LaZnSiH (P4/nmm) by HSE => unit cell volume 135.1 Å³, number of formula units Z 2
SbAs (Pm-3m) by GGA-PBEsol => unit cell volume (Z = 1) 44.06 Å³, volume per atom 22.03 Å³
chalcopyrite-type CuPN2 by r²SCAN => unit cell volume 152.6 Å³, number of atoms in the cell 16, volume per atom 9.537 Å³
Pd3Ni (Pm-3m) by r²SCAN => unit cell volume 56.00 Å³, number of formula units Z 1
NiCe2Ge (P2_1/m) by GGA-PBEsol => unit cell volume (Z = 2) 167.9 Å³
TlNiFeTe2 (F222) by PET-OMat-S (machine-learned potential) => unit cell volume (Z = 4) 479.8 Å³, volume per atom 23.99 Å³
Al8YLa7O24 (Pm-3m) by r²SCAN => unit cell volume (40 atoms) 430.4 Å³
B2 PtTi by GGA-PBEsol => unit cell volume (2 atoms) 30.91 Å³
ZnTlCsSiTe4 (Fdd2) by HSE => unit cell volume 2549 Å³, number of formula units Z 8
B19 IrW by GGA-PBEsol => unit cell volume (Z = 2) 58.85 Å³
Al3InBa (F222) by HSE => unit cell volume (Z = 4) 500.9 Å³
LiPN2 (I-42d) by GGA-PBEsol => unit cell volume 149.0 Å³, number of atoms in the cell 16